Simulation summary

1. FeB-type GeZr(210) slab: PET-MAD, on structures that it relaxed and DFT didn't (remark: on (210), next to Zr) MLIP activation barrier E_a for H2 dissociation from the gas phase at MLIP-optimized geometries 0.25 eV, MLIP activation barrier E_a for dissociation of adsorbed H2 at MLIP-optimized geometries 0.68 eV, transition-state energy for H2 dissociation (MLIP energies and geometries) 0.25 eV, H2 dissociation final-state energy E_FS (adjacent fragments, ML potential energies and geometries) -0.01 eV